1. As$_{8}$S$_{3}$ (R32): r2SCAN meta-GGA ρ 3.30 g/cm³, energy of cohesion 2.96 eV atom⁻¹
2. Sn$_{4}$RuCo (I422): r2SCAN meta-GGA 11 component of the elastic stiffness tensor in Voigt notation 215 GPa, 12 component of the elastic stiffness tensor in Voigt notation 55.2 GPa, 13 component of the elastic stiffness tensor in Voigt notation 65.9 GPa, 33 component of the elastic stiffness tensor in Voigt notation 213 GPa, 44 component of the elastic stiffness tensor in Voigt notation 52.2 GPa, 66 component of the elastic stiffness tensor in Voigt notation 75.8 GPa
3. PuCs$_{2}$O$_{2}$F$_{4}$ (C2/m): r2SCAN meta-GGA magnitude of the Pu spin magnetic moment with spin-orbit coupling 1.53 μ_B, total spin moment M$_{spin}$ with spin–orbit coupling (SOC) 1.87 μB per formula unit
4. CdPd$_{2}$Sm$_{2}$ (P4/mbm): r2SCAN meta-GGA critical temperature T$_{c}$ (Coulomb pseudopotential μ* = 0.10, 4f moments excluded) 2.2 K, critical temperature T$_{c}$ (Coulomb pseudopotential μ* = 0.16, 4f moments excluded) 0.94 K